Calculated properties

K3Np3SnS8 in R-3m
functional: r2SCAN+rVV10
EFG tensor eigenvalue V_zz for K: -1.73 ×10²¹ V/m²
(V_xx − V_yy)/V_zz at the K site: 0.29
magnitude of e²qQ/h at the K site: 2.53 MHz
max. NQR freq. (K): 1.28 MHz
EFG tensor eigenvalue V_zz for Sn: -0.58 ×10²¹ V/m²
(V_xx − V_yy)/V_zz at the Sn site: 0.00

Ag6Se2S in C2/c
functional: DFT-r2SCAN
EFG tensor eigenvalue V_zz for Se: 5.94 ×10²¹ V/m²
(V_xx − V_yy)/V_zz at the Se site: 0.45
EFG tensor eigenvalue V_zz for S: -4.31 ×10²¹ V/m²
(V_xx − V_yy)/V_zz at the S site: 0.58
magnitude of e²qQ/h at the S site: 7.23 MHz
max. NQR freq. (S): 3.81 MHz

Nb4Ga2C in Fd-3m
functional: DFT-r2SCAN
EFG tensor eigenvalue V_zz for Ga: 2.82 ×10²¹ V/m²
(V_xx − V_yy)/V_zz at the Ga site: 0.00
magnitude of e²qQ/h at the Ga site: 11.7 MHz
max. NQR freq. (Ga): 5.83 MHz
EFG tensor eigenvalue V_zz for C: -0.42 ×10²¹ V/m²
(V_xx − V_yy)/V_zz at the C site: 0.00

RbAgTiTe3 in P21/m
functional: r2SCAN+rVV10
EFG tensor eigenvalue V_zz for Rb: -2.03 ×10²¹ V/m²
(V_xx − V_yy)/V_zz at the Rb site: 0.46
magnitude of e²qQ/h at the Rb site: 6.54 MHz
max. NQR freq. (Rb): 3.38 MHz
EFG tensor eigenvalue V_zz for Ag: 0.64 ×10²¹ V/m²
(V_xx − V_yy)/V_zz at the Ag site: 0.62

Cu3Mo2O8(OH)2 in P-1
functional: r2SCAN+U
EFG tensor eigenvalue V_zz for Mo: -2.74 ×10²¹ V/m²
(V_xx − V_yy)/V_zz at the Mo site: 0.38
magnitude of e²qQ/h at the Mo site: 1.46 MHz
max. NQR freq. (Mo): 0.425 MHz
EFG tensor eigenvalue V_zz for H: 3.90 ×10²¹ V/m²
(V_xx − V_yy)/V_zz at the H site: 0.01

AgAsS2 in Cc
functional: DFT-r2SCAN
EFG tensor eigenvalue V_zz for Ag: -4.18 ×10²¹ V/m²
(V_xx − V_yy)/V_zz at the Ag site: 1
EFG tensor eigenvalue V_zz for As: -19.0 ×10²¹ V/m²
(V_xx − V_yy)/V_zz at the As site: 0.30
magnitude of e²qQ/h at the As site: 143 MHz
max. NQR freq. (As): 72.4 MHz

PbMoBr6 in C2/m
functional: r2SCAN+U+rVV10
EFG tensor eigenvalue V_zz for Pb: -10.9 ×10²¹ V/m²
(V_xx − V_yy)/V_zz at the Pb site: 0.12
EFG tensor eigenvalue V_zz for Mo: 2.59 ×10²¹ V/m²
(V_xx − V_yy)/V_zz at the Mo site: 0.26
magnitude of e²qQ/h at the Mo site: 1.38 MHz
max. NQR freq. (Mo): 0.408 MHz

Tb3FeB7 in Cmcm
functional: DFT-r2SCAN
EFG tensor eigenvalue V_zz for Fe: 2.37 ×10²¹ V/m²
(V_xx − V_yy)/V_zz at the Fe site: 0.96

Ba2SrMoO6 in C2/m
functional: DFT-r2SCAN
EFG tensor eigenvalue V_zz for Ba: -6.18 ×10²¹ V/m²
(V_xx − V_yy)/V_zz at the Ba site: 0.81
magnitude of e²qQ/h at the Ba site: 35.2 MHz
max. NQR freq. (Ba): 19.5 MHz
EFG tensor eigenvalue V_zz for Sr: -2.78 ×10²¹ V/m²
(V_xx − V_yy)/V_zz at the Sr site: 0.52

HfZrPtCu in Amm2
functional: DFT-r2SCAN
EFG tensor eigenvalue V_zz for Zr: -4.06 ×10²¹ V/m²
(V_xx − V_yy)/V_zz at the Zr site: 0.50

Pb4TeBr6 in Cm
functional: r2SCAN+rVV10
EFG tensor eigenvalue V_zz for Te: 9.15 ×10²¹ V/m²
(V_xx − V_yy)/V_zz at the Te site: 0.46

Nd2Fe17N3 in R-3m
functional: DFT-r2SCAN
EFG tensor eigenvalue V_zz for N: -2.32 ×10²¹ V/m²
(V_xx − V_yy)/V_zz at the N site: 0.02
magnitude of e²qQ/h at the N site: 1.15 MHz
max. NQR freq. (N): 0.866 MHz

LiNpBr6 in R-3
functional: r2SCAN+U
EFG tensor eigenvalue V_zz for Li: -0.007 ×10²¹ V/m²
(V_xx − V_yy)/V_zz at the Li site: 0.01
magnitude of e²qQ/h at the Li site: 0.0063 MHz
max. NQR freq. (Li): 0.0032 MHz
EFG tensor eigenvalue V_zz for Br: 16.9 ×10²¹ V/m²
(V_xx − V_yy)/V_zz at the Br site: 0.20

AlPSe in P21/m
functional: r2SCAN+rVV10
EFG tensor eigenvalue V_zz for Se: 1.45 ×10²¹ V/m²
(V_xx − V_yy)/V_zz at the Se site: 0.19

Cu2TiSe3 in P21/m
functional: r2SCAN+rVV10
EFG tensor eigenvalue V_zz for Ti: -1.79 ×10²¹ V/m²
(V_xx − V_yy)/V_zz at the Ti site: 0.71
magnitude of e²qQ/h at the Ti site: 10.7 MHz
max. NQR freq. (Ti): 2.17 MHz

Ca3Mo2O7 in Cmc21
functional: r2SCAN+U
EFG tensor eigenvalue V_zz for Mo: -7.65 ×10²¹ V/m²
(V_xx − V_yy)/V_zz at the Mo site: 0.47
magnitude of e²qQ/h at the Mo site: 4.07 MHz
max. NQR freq. (Mo): 1.17 MHz